Simulation summary

Q: What does LDA give for a (110) film of YScAuAg (about 10 Å thick, with Zn for the outermost Ag)?
A: The theoretical E_gap is 0.00 eV.

Q: What does HSE06 give for C₂₈H₃₂N₂Si₂ (space group #2)?
A: The theoretical direct band gap is 3.23 eV and the theoretical electronic band gap E_g with SOC included is 3.14 eV.

Q: What does HSE06 + SOC give for electron transport in ZnGaAlTe₃Se (space group #1)?
A: The S (900 K, doping 1e+18 cm⁻³) is -592 μV/K, the S (900 K, doping 1e+19 cm⁻³) is -396 μV/K, the S (900 K, doping 1e+20 cm⁻³) is -221 μV/K and the S (900 K, doping 1e+21 cm⁻³) is -102 μV/K.

Task: estimate the r2SCAN result for YMn₃B₂ (space group #191).
Answer: plasma frequency ω_p 3.70 eV, v_F,rms 3.28 ×10⁵ m/s, product of electrical resistivity ρ and carrier mean free path λ 14.4 ×10⁻¹⁶ Ω m², ħω_p,min 2.65 eV, maximum plasma frequency 5.20 eV and figure of merit ρλ along the optimal transport axis 8.68 ×10⁻¹⁶ Ω m²

Task: estimate the PBEsol result for the (100) face of Au₄In (space group #87) (9.9 Å film).
Answer: surface energy 1.00 J m⁻²

Q: What does r2SCAN+rVV10 give for BaPdTe (space group #187)?
A: The modulus of rigidity (G) is 28.4 GPa, the elastic modulus is 73.2 GPa, the Poisson's ratio σ is 0.29, the density ρ is 7.12 g/cm^3, the bulk modulus under hydrostatic loading is 55.3 GPa and the A^U is 0.20.

Q: What does PBEsol give for Pt₂Ni₂AgRu₃ (space group #107) (on the lattice of Pt2Ni2CuRu3)?
A: The average DOS within approximately ±0.2 eV of the Fermi level is 1.406 states/eV per atom.

Task: estimate the r2SCAN result for Ca₄NiZn₃ (space group #25).
Answer: modulus of rigidity (G) 16.9 GPa, elastic modulus 43.9 GPa, Poisson's ratio σ 0.30, density ρ 3.45 g/cm^3, bulk modulus under hydrostatic loading 36.3 GPa and A^U 0.80